Computed values

Mg₄SeTe₃ (No. 115) by HSE06@PBE → computed band gap 3.00 eV
Li4SrP2 (P63/mmc) by HSE → computed band gap 1.60 eV
ScAl₅N₆ (No. 155) by GGA-PBE → computed band gap 2.76 eV
KSn₃As₃ (No. 62) by HSE → computed band gap 0.86 eV
InAlN2 (P3m1), -1.2% biaxial strain in the (10-10) plane by GW (G0W0@PBEsol) → computed band gap 1.94 eV [expt.: Al0.5In0.5N (alloy, wurtzite, P63mc): optical gap 2.56 eV (film, sputtered on sapphire, degenerate n-type 10^20-10^21 cm-3, Burstein-Moss shifted)]
Al₂SbAs (No. 115) by HSE06@PBE → computed band gap 1.30 eV
AuSeBr (P21/c) by HSE → computed band gap 1.41 eV
LiTaMnAs (No. 216) by r²SCAN → computed band gap 0.70 eV
KI₅O₁₂ (No. 5) by DD-r2SCANH with spin-orbit coupling → computed band gap 4.71 eV
KNa₄Cl₅ (No. 12) by HSE → computed band gap 6.53 eV
A-type Y₂O₃, shear strain of +3% between the [112̄0] and [0001] directions by HSE06@PBE → computed band gap 5.95 eV [expt.: unstrained Y2O3 (cubic, Ia-3): band gap 5.6 eV]
Heusler Fe₂TiGa by GGA-PBE → computed band gap 0.00 eV
PbBiVO5 (P-1) by HSE → computed band gap 4.00 eV
Ho5O5Br3Cl2 (P4/nmm) by HSE (remark: 4f levels left out) → computed band gap 5.72 eV
LaCuOS (P4/nmm) by r2SCANh → computed band gap 2.72 eV [expt.: band gap 3.1 eV (ZrCuSiAs type, direct)]
TbPtSi (No. 62) by GGA-PBE (remark: 4f levels left out) → computed band gap 0.00 eV